DFT results

Compound & Symmetry & Method & Result \\
\hline
monoclinic BeCaSiO₄ & Cm & r2SCAN & computed least direct gap 5.13 eV \\
orthorhombic HfCuKTe₂S & Cmcm & r²SCAN+rVV10 & volume 25.5 Å³ per atom \\